DFT results

We ran r2SCAN+rVV10 on Y2AgCuO4 (P-6m2) and found that its cell volume V (8 atoms) is 126.0 Å³. When Mn2HgCd (Fm-3m) is calculated with PET-OMat-S (machine-learned potential), the cell volume V is 291.2 Å³, the number of formula units Z is 4 and the volume per atom is 18.20 Å³. We ran PBEsol on VWN2 (Imm2) and found that its cell volume V (8 atoms) is 73.86 Å³. We ran RPBE on sellaite (magnesium difluoride) and found that its cell volume V (6 atoms) is 71.58 Å³. When La2Ni3PtSi2Ge2 (I212121) is calculated with r2SCAN, the cell volume V (40 atoms) is 682.4 Å³. When W2MoGeSi5 (Cm) is calculated with SevenNet-0 (machine-learned potential), the cell volume V (Z = 2) is 251.4 Å³. We ran PBE on sodium orthothiostannate (P-421c) and found that its cell volume V is 442.1 Å³ and its number of atoms in the cell is 18. We ran r2SCAN on Ca2HfZrO6 (P4/mmm) and found that its cell volume V is 137.5 Å³, its number of formula units Z is 1 and its volume per atom is 13.75 Å³.